Simulation summary

With PET-OMat-S (machine-learned potential), we obtain for chalcopyrite As2MgSn a conventional cell volume of 458.0 Å³ and a number of formula units Z of 4.
With PBE+D3(BJ), we obtain for CdSe (P-6m2) a conventional cell volume of 46.79 Å³, a number of formula units Z of 1 and a volume per atom of 23.39 Å³.
Calculations on AgF5Mg2 (Cmcm) with r²SCAN yield a conventional cell volume of 395.6 Å³ and a number of formula units Z of 4.
With MS0, we obtain for Ga4GeSb2Te (I-42m) a conventional cell volume (16 atoms) of 442.9 Å³.